Simulation summary

Zr2PtSi2 in C2/m
functional: r²SCAN
bulk modulus: 170 GPa

Lu3Fe2Si3 in Cmcm
functional: r²SCAN
maximum local moment m_max: 2.04 μ_B
saturation magnetisation μ_0M_s: 0.00 T
absolute DOS spin polarization at E_F: 0.00 %
energy of the lowest non-ferromagnetic order relative to the ferromagnetic state: -93 meV per magnetic atom

Mg4PdZn3 in P4/mmm
functional: r²SCAN
V_zz(Pd): 1.62 ×10²¹ V/m²
η_Q(Pd): 0.00
Pd quadrupolar coupling magnitude: 25.9 MHz
highest-frequency Pd NQR line: 7.76 MHz

MoSeTe/ZrSeS van der Waals heterostructure
functional: r2SCAN+rVV10
remark: unreliable, as it has next to no gap
interlayer binding energy per unit area: 15.66 meV/Å²
d_interlayer: 3.602 Å
interface dipole potential step: -0.215 eV

PtSeS in P3m1, conduction electrons
functional: r2SCAN + SOC
remark: The undoped crystal's own electrons and holes change the coefficient by 10 μV/K or more up to 10¹⁸ per cm³ at 300 K, up to 10¹⁹ at 600 K and up to 10²⁰ at 900 K, and the second set's often at heavier doping and lower temperature too. Those values hang on the gap, and on giving electrons and holes the same relaxation time. r2SCAN usually makes a gap too narrow. HSE06 gives these bands a gap of 0.58 eV
thermopower at 600 K for a doping level of 1e+18 cm⁻³: -170 μV K⁻¹
thermopower at 600 K for a doping level of 1e+19 cm⁻³: -313 μV K⁻¹
thermopower at 600 K for a doping level of 1e+20 cm⁻³: -288 μV K⁻¹
thermopower at 600 K for a doping level of 1e+21 cm⁻³: -145 μV K⁻¹

Hf2CoIn in P4/mmm
functional: PBEsol+DMFT
largest screened d-shell local moment in the paramagnetic phase: 0.559 μ_B
largest instantaneous d-electron local moment: 1.510 μ_B
QP mass enhancement: 1.414

Sn3Se in Pmm2
functional: r2SCAN+rVV10
absorption cross section per particle volume (C_abs/V) for a small sphere immersed in water, 400 to 700 nm: 11 μm²/μm³
absorption cross section per particle volume (C_abs/V) for a small sphere immersed in water, 700 to 1350 nm: 4.9 μm²/μm³

melt-quenched amorphous Ge-Se-Te-In (26 at.% Se, 19 at.% Te and 11 at.% In, balance Ge)
functional: r2SCAN+rVV10
remark: a learned potential made the glass; this method failed its lab check; its conductivities tend to be low
Allen–Feldman thermal conductivity κ_AF at room temperature: 0.197 W/(m·K)
thermal diffusivity (300 K): 0.137 mm²/s

Ca5Zr3F22 in P2_12_12
functional: r²SCAN
average self-force constant of Ca: 123 N/m
average self-force constant of Zr: 452 N/m
average self-force constant of F: 119 N/m

CsPdHCl6 in P-1
functional: r2SCAN+rVV10
cesium 5p occupation number per atom: 6.0
centroid of the occupied Cs 5p PDOS (E_VBM = 0): -6.01 eV
palladium 4d occupation number per atom: 8.2
centroid of the occupied Pd 4d PDOS (E_VBM = 0): -3.69 eV
hydrogen 1s occupation number per atom: 0.5
centroid of the occupied H 1s PDOS (E_VBM = 0): -6.23 eV

C12H8AgF6N6P in P-1
functional: r2SCAN+rVV10
electron effective mass along the b axis: 0.73 mₑ
effective electron mass at 3° to the a direction: 7.8 mₑ

Mg2SbS in R-3m
functional: r²SCAN
width of the hyperbolic frequency range: 0.95 eV
mean imaginary part of the interband dielectric function from 800 to 2500 nm: 2.2